Computed values

1. Sr3SnSe4 (Pmm2): r²SCAN conventional cell volume (8 atoms) 243.0 Å³
2. tetragonal scandium tantalate (ScTaO4) (P-4m2): MACE-MPA-0 (machine-learned potential) unit cell volume (6 atoms) 64.59 Å³
3. hexagonal PtSrAs (P6_3/mmc): r2SCAN+rVV10 unit cell volume (Z = 2) 139.9 Å³
4. monoclinic CaAg2Br4 (C2/m): vdW-DF unit-cell volume (14 atoms) 458.3 Å³, volume per atom 32.74 Å³
5. Cu2SiTe3 (Cm): SevenNet-0 (machine-learned potential) volume of the conventional unit cell 641.7 Å³, number of atoms in the cell 24
6. triclinic Ta2ZrGe3 (P1): r²SCAN volume of the unit cell 315.4 Å³, number of formula units Z 3, volume per atom 17.52 Å³
7. monoclinic Cu3GeTa2NbO11 (C2/c): r2SCAN+U cell volume (72 atoms) 802.1 Å³
8. tetragonal Ga2PtRu (P4/mmm): r²SCAN unit cell volume (Z = 1) 56.12 Å³
9. monoclinic YNaK2F6 (P2_1/c): r²SCAN volume of the conventional unit cell 326.4 Å³, number of formula units Z 2
10. cubic GaAgCs2F6 (Fm-3m): r²SCAN unit cell volume 680.0 Å³, number of atoms in the cell 40, volume per atom 17.00 Å³
11. hexagonal RhMgP (P-62m): r²SCAN volume of the conventional unit cell (Z = 3) 130.9 Å³, volume per atom 14.54 Å³
12. Na4Fe3F12 (P1): r2SCAN+U unit cell volume (19 atoms) 239.6 Å³